Computed values

Q: What does HSEsol+SOC give for Pd$_{2}$La$_{2}$GeAs (P-6m2)?
A: The conventional cell volume is 132.6 Å³, the number of formula units Z is 1 and the volume per atom is 22.10 Å³.

Q: What does GGA-PBEsol give for Mg$_{3}$Zn$_{3}$Se$_{2}$Te$_{4}$ (Cm)?
A: The unit-cell volume (Z = 2) is 681.2 Å³.

Task: estimate the PET-OMat-S (machine-learned potential) result for PbPt$_{6}$Sb (P4/mmm).
Answer: volume of the unit cell (8 atoms) 138.7 Å³

Task: estimate the rMS-RPBEl result for SnAg$_{4}$Sb (P4/mmm).
Answer: unit cell volume (Z = 1) 120.1 Å³ and volume per atom 20.01 Å³